Simulation summary

Ba1 Np2 Rh1 S4 (#63) | DFT-r2SCAN | states at Fermi level with spin-orbit coupling 0.39 per eV per atom
LiHoGe (P-62m), electrons | r2SCAN + spin-orbit coupling (remark: The undoped crystal's own electrons and holes change the coefficient by 10 μV/K or more up to 10²⁰ per cm³ at 300 K, up to 10²⁰ at 600 K and up to 10²⁰ at 900 K, and the second set's often at heavier doping and lower temperature too. Those values hang on the overlap, and on giving electrons and holes the same relaxation time. r2SCAN can close a real gap. In the DFT code and without spin-orbit coupling, HSE06 gives these bands no gap) | highest power factor over relaxation time (300 K) 4.2 ×10¹⁰ W/(m K² s) | highest power factor over relaxation time (600 K) 10 ×10¹⁰ W/(m K² s) | highest power factor over relaxation time (900 K) 14 ×10¹⁰ W/(m K² s)
Br2 Ca1 F2 Sr1 (#2) | SevenNet-0 (machine-learned potential) | lowest optical phonon at the zone centre (negative if imaginary) 46.82 cm⁻¹
In₀.₁₂₅Ga₀.₈₇₅As₀.₆₂₅P₀.₃₇₅–Al₀.₅₆₂₅Ga₀.₄₃₇₅As heterointerface, pseudomorphic on GaAs(110) | HSE06 + spin-orbit coupling | electron barrier from the first layer into the second 0.270 eV | hole barrier from the first layer into the second 0.193 eV | calculated first layer's gap 1.481 eV | calculated second layer's gap 1.943 eV
F7 Na1 Ni2 Tl2 (#139) | r2SCAN+U | electrons per atom (filled shells, Tl 6s) 1.8 | band centre from the valence band top (filled shells, Tl 6s) -2.36 eV | electrons per atom (filled shells, Tl 6p) 0.5 | band centre from the valence band top (filled shells, Tl 6p) -3.33 eV | electrons per atom (filled shells, Ni 3d) 8.1 | band centre from the valence band top (filled shells, Ni 3d) -1.86 eV
amorphous Si63Ge26Nb11 oxide | r2SCAN+rVV10 (remark: a learned potential made the glass) | harmonic heat capacity (500 K) 0.773 J/(g K) | harmonic heat capacity (600 K) 0.818 J/(g K)
Al1 Bi1 S3 (#14), at T = 300 K | r2SCAN+rVV10 | frequency below which heat is carried (50%) 29 cm-1 | frequency below which heat is carried (90%) 119 cm-1
amorphous Ti–Hf–O (18.3 at.% Ti, 15 at.% Hf and 66.7 at.% O) | r2SCAN+rVV10 (remark: a learned potential made the glass; this method failed its lab check; its conductivities tend to be low) | Allen-Feldman thermal conductivity (100 K) 0.413 W/(m K) | Allen-Feldman thermal conductivity (150 K) 0.607 W/(m K) | Allen-Feldman thermal conductivity (200 K) 0.757 W/(m K) | Allen-Feldman thermal conductivity (250 K) 0.868 W/(m K) | Allen-Feldman thermal conductivity (400 K) 1.05 W/(m K) | Allen-Feldman thermal conductivity (500 K) 1.11 W/(m K)